compound, symmetry, theory, result
Y2Ru3Cu, R-3m, PET-MAD-S 1.6 (machine-learned potential), unit cell volume (hexagonal axes) 313.3 Å³; number of atoms in the cell 18
Ca2LiGa3Al4, P-4m2, HSE, unit cell volume (Z = 1) 201.4 Å³
Sr5Nb4O15, P-3c1, HSE, unit cell volume (48 atoms) 636.5 Å³
CeAs, Fm-3m, GGA-PBE, cell volume V 214.6 Å³; number of formula units Z 4; volume per atom 26.83 Å³
Ba2TaP3, Cmcm, r²SCAN, volume of the conventional unit cell 654.7 Å³; number of formula units Z 4
AlGa3N4, Cm, GFN1-xTB (tight binding), unit cell volume 204.8 Å³; number of formula units Z 2
TlLi2Sb, Fm-3m, DFT-LDA, unit cell volume 320.9 Å³; number of formula units Z 4; volume per atom 20.06 Å³
CaPbTe2, P4/mmm, PET-OMAD-S (machine-learned potential), unit cell volume 130.0 Å³; number of formula units Z 1